PBEsol predicts that Al3BN4 (P-43m) (-0.5% equibiaxial strain in (110)) has a calculated smallest direct gap of 3.212 eV. r2SCAN+rVV10 predicts that Ca2RaAs2 (P-3m1) has a calculated least direct gap of 1.77 eV and a calculated band gap with spin-orbit coupling of 1.68 eV. LDA predicts that AgKCsSb (Ama2) (remark: doubtful: it includes the strain energy of another functional's geometry) has a formation energy of -0.36 eV per atom. HSE06+SOC gives holes in α-TeO2 a Seebeck coefficient at 600 K (doping 1e+18 per cm³) of 788 μV/K, a Seebeck coefficient at 600 K (doping 1e+19 per cm³) of 589 μV/K, a Seebeck coefficient at 600 K (doping 1e+20 per cm³) of 391 μV/K and a Seebeck coefficient at 600 K (doping 1e+21 per cm³) of 196 μV/K.